First-principles data

We ran r2SCAN + spin-orbit coupling on holes in Rb2KHoF6 (Fm-3m) (remark: The holes are so heavy that they may hop rather than move in bands, which the calculation assumes) and found that its largest ratio of power factor to scattering time at 300 K is 28 ×10¹⁰ W/(m K² s), its largest ratio of power factor to scattering time at 600 K is 26 ×10¹⁰ W/(m K² s) and its largest ratio of power factor to scattering time at 900 K is 22 ×10¹⁰ W/(m K² s).

We ran r2SCAN+rVV10 on YAgTe2 (Amm2) and found that its Im ε_inter at ħω = 3 eV is 6.7 and its Im ε_inter at ħω = 5 eV is 11.